Calculated properties

Calculations on Ba2ZrTaO6 in No. 225 with SevenNet-0 (machine-learned potential) yield a lowest zone-centre optic mode frequency (negative when imaginary) of 89.66 cm⁻¹.

With DFT (r2SCAN), we obtain for Nb2CSb MAX phase a lowest zone-centre optic mode frequency (negative when imaginary) of 87.01 cm⁻¹.

Calculations on SiC in No. 44 (under 10 GPa pressure) with DFT (r2SCAN) yield a lowest zone-centre optic mode frequency (negative when imaginary) of 258.0 cm⁻¹, an average lattice thermal conductivity at 300 K of 276.2 W m-1 K-1 and an average κL at 300 K (isotopically pure) of 304.3 W m-1 K-1. Experiment gives SiC (6H, P63mc) at ambient pressure a thermal conductivity of 5 W/(cm K).

Calculations on AgInGa in No. 46 with DFT-PBEsol yield a lowest zone-centre optic mode frequency (negative when imaginary) of 41.87 cm⁻¹, a λ of 0.884 and an electronic MFP λe (T = 300 K) of 6.357 nm.

Calculations on Be2Zn2STe3 in No. 25 with DFT-PBEsol yield a lowest zone-centre optic mode frequency (negative when imaginary) of 47.91 cm⁻¹, a ⟨ε∞⟩ of 7.788, an average lattice thermal conductivity at 300 K of 11.34 W m-1 K-1, an average κL at 300 K (isotopically pure) of 11.99 W m-1 K-1 and a static refractive index n(0) averaged over directions of 2.791.

Calculations on Ga2Al3P3Sb2 in R3m (on the lattice of Ga2Al3P3As2) with SevenNet-l3i5 (machine-learned potential) yield a lowest zone-centre optic mode frequency (negative when imaginary) of 28.97 cm⁻¹.

Calculations on Cd5SeTe4 in I-4 with Stillinger-Weber (force field) yield a lowest zone-centre optic mode frequency (negative when imaginary) of 73.22 cm⁻¹.

With DFT (LDA), we obtain for La3CoSn in No. 221 a lowest zone-centre optic mode frequency (negative when imaginary) of 58.20 cm⁻¹.